DFT results

We ran PET-MAD-S 1.6+D3(BJ) (machine-learned potential) on LiTaRuSn (F-43m) and found that its minimum optical phonon frequency ω_min at the Γ point (imaginary modes negative) is 162.6 1/cm, its orientation-averaged phonon thermal conductivity at 300 K is 13.81 W/m·K and its orientation-averaged phonon thermal conductivity at 300 K for isotopically pure material is 14.23 W/m·K.

When MgNi3S4 (P-43m) (same cell size and shape as MnNi3S4) is calculated with PBEsol, the minimum optical phonon frequency ω_min at the Γ point (imaginary modes negative) is 100.4 1/cm.

When VMnAl2 (F-43m) (uniaxial [110] strain of -2%) is calculated with PBEsol, the minimum optical phonon frequency ω_min at the Γ point (imaginary modes negative) is 207.1 1/cm.

We ran PET-OMat-S (machine-learned potential) on CaPtGeSi2 (I4mm) and found that its minimum optical phonon frequency ω_min at the Γ point (imaginary modes negative) is 94.89 1/cm.

We ran PBEsol on VW2 (P-3m1) and found that its minimum optical phonon frequency ω_min at the Γ point (imaginary modes negative) is 166.0 1/cm, its phonon-limited in-plane resistivity ρ_ab at 300 K is 4.516 μΩ cm, its phonon-limited resistivity along the c axis at 300 K is 3.941 μΩ cm, its electron-phonon coupling constant λ is 0.185 and its electron MFP at 300 K is 20.59 nm.

When ZnCdAl2Br8 (P1) is calculated with HSE06+D3(BJ), the minimum optical phonon frequency ω_min at the Γ point (imaginary modes negative) is 31.31 1/cm.

When NaRbBi2S4 (C2) is calculated with PBEsol, the minimum optical phonon frequency ω_min at the Γ point (imaginary modes negative) is 44.15 1/cm, the average electronic part of the relative permittivity is 7.143 and the polarization-averaged long-wavelength refractive index is 2.673.

When AlGaSe5 (I-4) (pressure: 1.5 GPa) is calculated with r2SCAN, the minimum optical phonon frequency ω_min at the Γ point (imaginary modes negative) is 93.70 1/cm, the average electronic part of the relative permittivity is 9.253, the polarization-averaged long-wavelength refractive index is 3.042 and the linear birefringence (e-ray index minus o-ray index) is -0.690.

When ReRh2 (Cmcm) (pressure: 2.5 GPa) is calculated with PBEsol, the minimum optical phonon frequency ω_min at the Γ point (imaginary modes negative) is 105.8 1/cm.

We ran HSE06 on Cs2Cd2SSe2 (C2/m) and found that its minimum optical phonon frequency ω_min at the Γ point (imaginary modes negative) is 29.60 1/cm.

When Ge6S2Te3Se (Cm) is calculated with PET-MAD-S 1.6 (machine-learned potential), the minimum optical phonon frequency ω_min at the Γ point (imaginary modes negative) is 31.31 1/cm.

We ran PBEsol on WMo2Cr (F-43m) and found that its minimum optical phonon frequency ω_min at the Γ point (imaginary modes negative) is 187.4 1/cm.

We ran MACE-MPA-0 (machine-learned potential) on Ba2Zn2SiGe (P-6m2) (same cell size and shape as Ba2Zn2SiSn) and found that its minimum optical phonon frequency ω_min at the Γ point (imaginary modes negative) is 56.78 1/cm.

We ran HSE06 on ZrAl2 (P6/mmm) and found that its minimum optical phonon frequency ω_min at the Γ point (imaginary modes negative) is 149.9 1/cm.

When ZrTi4C5 (I4/m) is calculated with PET-OMAD-S (machine-learned potential), the minimum optical phonon frequency ω_min at the Γ point (imaginary modes negative) is 243.7 1/cm.

When chalcopyrite AgGaSe2 (uniaxial [110] strain of +1.6%) is calculated with r2SCAN, the minimum optical phonon frequency ω_min at the Γ point (imaginary modes negative) is 24.44 1/cm.

We ran r2SCAN on SrMg2H6 (P-31m) and found that its minimum optical phonon frequency ω_min at the Γ point (imaginary modes negative) is 110.6 1/cm.

We ran r2SCAN on In2Ga3As3Bi2 (R3m) and found that its minimum optical phonon frequency ω_min at the Γ point (imaginary modes negative) is 22.43 1/cm.

When ScNb3Zr2 (P-62m) (same cell size and shape as ScHf3Zr2) is calculated with SevenNet-l3i5 (machine-learned potential), the minimum optical phonon frequency ω_min at the Γ point (imaginary modes negative) is 54.10 1/cm.

We ran SevenNet-0 (machine-learned potential) on In5BP3Sb3 (P3m1) and found that its minimum optical phonon frequency ω_min at the Γ point (imaginary modes negative) is 17.15 1/cm.

We ran r2SCAN on AgCuHgPbTe4 (I-4) (same cell size and shape as AgCuHgGeTe4) and found that its minimum optical phonon frequency ω_min at the Γ point (imaginary modes negative) is 13.98 1/cm.

We ran MACE-MPA-0 (machine-learned potential) on La3RuZn2 (P4/mmm) ((001) in-plane biaxial strain of -2.4%, no out-of-plane cell relaxation) and found that its minimum optical phonon frequency ω_min at the Γ point (imaginary modes negative) is 35.41 1/cm.

When Sr3Ca5As4 (C2) is calculated with MACE-MPA-0+D3(BJ) (machine-learned potential), the minimum optical phonon frequency ω_min at the Γ point (imaginary modes negative) is 45.41 1/cm.

When MgCdHgZnS4 (Pm) is calculated with HSE06, the minimum optical phonon frequency ω_min at the Γ point (imaginary modes negative) is 36.72 1/cm.

We ran PBEsol on TiNiSb (P4/nmm) and found that its minimum optical phonon frequency ω_min at the Γ point (imaginary modes negative) is 59.92 1/cm.

We ran LC-ωPBE on Ag3ZrF7 (Cm) and found that its minimum optical phonon frequency ω_min at the Γ point (imaginary modes negative) is 16.56 1/cm.

When RbSnAlF6 (P1) (same cell size and shape as CsSnAlF6) is calculated with PBEsol, the minimum optical phonon frequency ω_min at the Γ point (imaginary modes negative) is 48.54 1/cm, the average electronic part of the relative permittivity is 2.318 and the polarization-averaged long-wavelength refractive index is 1.523.

When Pt2SSe (P-4m2) (uniaxial [110] strain of -2%) is calculated with SG4, the minimum optical phonon frequency ω_min at the Γ point (imaginary modes negative) is 95.72 1/cm.

When Hf3C2F (P-3m1) (same cell size and shape as Hf3C2N) is calculated with PBEsol, the minimum optical phonon frequency ω_min at the Γ point (imaginary modes negative) is 103.9 1/cm.

We ran Stillinger-Weber (force field) on Zn7S3Te4 (Imm2) (applied [001]–[100] shear of +3%) and found that its minimum optical phonon frequency ω_min at the Γ point (imaginary modes negative) is 44.18 1/cm.

We ran MACE-MPA-0 (machine-learned potential) on Fe4PtPd (F-43m) and found that its minimum optical phonon frequency ω_min at the Γ point (imaginary modes negative) is 105.4 1/cm.

When Nb3W5 (Pmm2) is calculated with PET-OMAD-S (machine-learned potential), the minimum optical phonon frequency ω_min at the Γ point (imaginary modes negative) is 109.7 1/cm.